Computed values

With r2SCAN+rVV10, we obtain for C9H21Bi (#7) a stiffness matrix element C44 of 3.5 GPa, a stiffness matrix element C55 of 7.8 GPa, a stiffness matrix element C66 of 6.1 GPa, a stiffness matrix element C15 of -0.7 GPa, a stiffness matrix element C25 of -0.7 GPa and a stiffness matrix element C35 of 0.2 GPa.
With DFT (r2SCAN), we obtain for AgPt2V (#123) a stiffness matrix element C11 of 338 GPa, a stiffness matrix element C12 of 88.8 GPa, a stiffness matrix element C13 of 131 GPa, a stiffness matrix element C33 of 242 GPa, a stiffness matrix element C44 of 74.2 GPa and a stiffness matrix element C66 of 44.8 GPa.
Calculations on Sc7Cl12 (#146) with DFT (r2SCAN) yield a stiffness matrix element C11 of 62.0 GPa, a stiffness matrix element C12 of 16.9 GPa, a stiffness matrix element C13 of 17.0 GPa, a stiffness matrix element C33 of 67.7 GPa, a stiffness matrix element C44 of 24.0 GPa and a stiffness matrix element C14 of 2.5 GPa.
Calculations on C10H9ClN2O (#2) with r2SCAN+rVV10 yield a stiffness matrix element C45 of 0.7 GPa, a stiffness matrix element C46 of 0.9 GPa and a stiffness matrix element C56 of 2.9 GPa.
With DFT (r2SCAN), we obtain for In(NO3)3 (indium trinitrate) (#9) a stiffness matrix element C44 of 15.3 GPa, a stiffness matrix element C55 of 13.5 GPa, a stiffness matrix element C66 of 10.5 GPa, a stiffness matrix element C15 of 2.1 GPa, a stiffness matrix element C25 of -7.9 GPa and a stiffness matrix element C35 of -0.5 GPa.
Calculations on Sr8RhSi2O14 (C2) with DFT (r2SCAN) yield a stiffness matrix element C46 of 1.7 GPa.
With DFT (r2SCAN), we obtain for Ti(PO4)F (C2/c) a stiffness matrix element C44 of 30.8 GPa, a stiffness matrix element C55 of 110 GPa, a stiffness matrix element C66 of 68.8 GPa, a stiffness matrix element C15 of -70.5 GPa, a stiffness matrix element C25 of 0.1 GPa and a stiffness matrix element C35 of 8.8 GPa.
Calculations on V6Fe4Cu3O24 (#1) with r2SCAN+U yield a stiffness matrix element C11 of 234 GPa, a stiffness matrix element C12 of 75.1 GPa, a stiffness matrix element C13 of 73.3 GPa, a stiffness matrix element C22 of 160 GPa, a stiffness matrix element C23 of 59.5 GPa and a stiffness matrix element C33 of 136 GPa.
With DFT (r2SCAN), we obtain for Ga3FeSr (#221) a stiffness matrix element C11 of 183 GPa, a stiffness matrix element C12 of 8.0 GPa and a stiffness matrix element C44 of 17.2 GPa.
Calculations on LaSb3S6 (#11) with r2SCAN+rVV10 yield a stiffness matrix element C44 of 18.8 GPa, a stiffness matrix element C55 of 12.6 GPa, a stiffness matrix element C66 of 28.4 GPa, a stiffness matrix element C15 of 8.5 GPa, a stiffness matrix element C25 of 5.3 GPa and a stiffness matrix element C35 of -0.2 GPa.
Calculations on CuRhYLa (#38) with DFT (r2SCAN) yield a stiffness matrix element C44 of 22.5 GPa, a stiffness matrix element C55 of 30.3 GPa and a stiffness matrix element C66 of 23.0 GPa.
Calculations on C3H5N4NaO6 (#14) with r2SCAN+rVV10 yield a stiffness matrix element C44 of 16.3 GPa, a stiffness matrix element C55 of 7.2 GPa, a stiffness matrix element C66 of 7.6 GPa, a stiffness matrix element C15 of 0.8 GPa, a stiffness matrix element C25 of 2.6 GPa and a stiffness matrix element C35 of 2.8 GPa.
Calculations on HfRhZn (Cmcm) with DFT (r2SCAN) yield a stiffness matrix element C44 of 70.7 GPa, a stiffness matrix element C55 of 98.0 GPa and a stiffness matrix element C66 of 59.6 GPa.
With r2SCAN+rVV10, we obtain for C2H10N2O12S4Zn3 (#15) a stiffness matrix element C11 of 36.7 GPa, a stiffness matrix element C12 of 17.1 GPa, a stiffness matrix element C13 of 16.1 GPa, a stiffness matrix element C22 of 60.4 GPa, a stiffness matrix element C23 of 26.2 GPa and a stiffness matrix element C33 of 43.7 GPa.
With DFT (r2SCAN), we obtain for AgRhSr2 (#11) a stiffness matrix element C46 of 0.6 GPa.
With DFT (r2SCAN), we obtain for WIn2O6 (#58) a stiffness matrix element C11 of 112 GPa, a stiffness matrix element C12 of 81.5 GPa, a stiffness matrix element C13 of 109 GPa, a stiffness matrix element C22 of 253 GPa, a stiffness matrix element C23 of 114 GPa and a stiffness matrix element C33 of 243 GPa.
Calculations on Y5Ge2Sb2 (#64) with r2SCAN+rVV10 yield a stiffness matrix element C11 of 154 GPa, a stiffness matrix element C12 of 36.6 GPa, a stiffness matrix element C13 of 37.2 GPa, a stiffness matrix element C22 of 132 GPa, a stiffness matrix element C23 of 28.7 GPa and a stiffness matrix element C33 of 131 GPa.
With DFT (r2SCAN), we obtain for AuTa3N (#63) a stiffness matrix element C11 of 368 GPa, a stiffness matrix element C12 of 186 GPa, a stiffness matrix element C13 of 195 GPa, a stiffness matrix element C22 of 394 GPa, a stiffness matrix element C23 of 156 GPa and a stiffness matrix element C33 of 375 GPa.
With DFT (r2SCAN), we obtain for FeMgY3 (#12) a stiffness matrix element C44 of 15.3 GPa, a stiffness matrix element C55 of 20.7 GPa, a stiffness matrix element C66 of 17.6 GPa, a stiffness matrix element C15 of 2.2 GPa, a stiffness matrix element C25 of -3.5 GPa and a stiffness matrix element C35 of 0.7 GPa.
With DFT (r2SCAN), we obtain for In6Pt5La7Ge3 (#174) a stiffness matrix element C11 of 124 GPa, a stiffness matrix element C12 of 51.1 GPa, a stiffness matrix element C13 of 70.0 GPa, a stiffness matrix element C33 of 112 GPa and a stiffness matrix element C44 of 41.0 GPa.
Calculations on Rh2La8C (#12) with DFT (r2SCAN) yield a stiffness matrix element C11 of 23.2 GPa, a stiffness matrix element C12 of 11.0 GPa, a stiffness matrix element C13 of 18.3 GPa, a stiffness matrix element C22 of 62.4 GPa, a stiffness matrix element C23 of 13.8 GPa and a stiffness matrix element C33 of 32.7 GPa.
With DFT (r2SCAN), we obtain for PbGa2O4 (Ama2) a stiffness matrix element C44 of 24.2 GPa, a stiffness matrix element C55 of 38.1 GPa and a stiffness matrix element C66 of 33.2 GPa.
With DFT (r2SCAN), we obtain for Y5PdAl4 (P4/mmm) a stiffness matrix element C11 of 98.0 GPa, a stiffness matrix element C12 of 58.6 GPa, a stiffness matrix element C13 of 59.0 GPa, a stiffness matrix element C33 of 89.3 GPa, a stiffness matrix element C44 of 52.6 GPa and a stiffness matrix element C66 of 63.8 GPa.
Calculations on HfY2CaP4 (#10) with DFT (r2SCAN) yield a stiffness matrix element C46 of 18.3 GPa.
Calculations on Y5Al4 (P21/c) with DFT (r2SCAN) yield a stiffness matrix element C46 of -9.5 GPa.
With DFT (r2SCAN), we obtain for Zr4AsSe5 (C2/m) a stiffness matrix element C11 of 156 GPa, a stiffness matrix element C12 of 30.4 GPa, a stiffness matrix element C13 of 18.9 GPa, a stiffness matrix element C22 of 139 GPa, a stiffness matrix element C23 of 51.8 GPa and a stiffness matrix element C33 of 104 GPa.
With DFT (r2SCAN), we obtain for Nd5O4(TeO3)2Cl3 (C2/m) a stiffness matrix element C44 of 14.2 GPa, a stiffness matrix element C55 of 17.4 GPa, a stiffness matrix element C66 of 44.2 GPa, a stiffness matrix element C15 of -4.4 GPa, a stiffness matrix element C25 of -8.1 GPa and a stiffness matrix element C35 of -16.5 GPa.
With DFT (r2SCAN), we obtain for Ti5FeN6 (#12) a stiffness matrix element C44 of 188 GPa, a stiffness matrix element C55 of 190 GPa, a stiffness matrix element C66 of 179 GPa, a stiffness matrix element C15 of -14.7 GPa, a stiffness matrix element C25 of 17.8 GPa and a stiffness matrix element C35 of 1.9 GPa.
Calculations on Sc2CaSe4 (#10) with r2SCAN+rVV10 yield a stiffness matrix element C11 of 114 GPa, a stiffness matrix element C12 of 27.4 GPa, a stiffness matrix element C13 of 32.1 GPa, a stiffness matrix element C22 of 112 GPa, a stiffness matrix element C23 of 25.9 GPa and a stiffness matrix element C33 of 79.1 GPa.
With DFT (r2SCAN), we obtain for Ag3Y (#59) a stiffness matrix element C44 of 31.9 GPa, a stiffness matrix element C55 of 16.8 GPa and a stiffness matrix element C66 of 26.0 GPa.
With DFT (r2SCAN), we obtain for RhNiCa2Ge4 (#38) a stiffness matrix element C44 of 24.5 GPa, a stiffness matrix element C55 of 31.7 GPa and a stiffness matrix element C66 of 66.8 GPa.
With r2SCAN+rVV10, we obtain for WTa2S6 (#12) a stiffness matrix element C44 of 33.7 GPa, a stiffness matrix element C55 of 47.8 GPa, a stiffness matrix element C66 of 19.6 GPa, a stiffness matrix element C15 of 23.6 GPa, a stiffness matrix element C25 of 5.4 GPa and a stiffness matrix element C35 of 41.0 GPa.